SOGGA predicts that RuCo2NiRhAl5 (Amm2) has a net magnetic moment of 0.21 μB per formula unit. DFT (r2SCAN) predicts that MgCrTi2N4 (I-4m2) has a net magnetic moment of 2.1 μB per formula unit. DFT (r2SCAN) predicts that Ni3Pt2Te (P4/nmm) (remark: the magnetic order is undecided) has a net magnetic moment of 2.53 μB per formula unit. r2SCANh predicts that ZrSnO3 (R-3) has a net magnetic moment of 0.00 μB per formula unit. DFT (r2SCAN) predicts that Lu7Bi8AlO32 (C2) has a net magnetic moment of 0.00 μB per formula unit. DFT (r2SCAN) gives LiMnF3 (P-1) a net magnetic moment of 2.5 μB per formula unit. r2SCAN+rVV10 gives Li2Pd4GeSi (P21/m) a net magnetic moment of 0.00 μB per formula unit. DFT (r2SCAN) gives RbF2 (I4/mmm) a net magnetic moment of 0.00 μB per formula unit.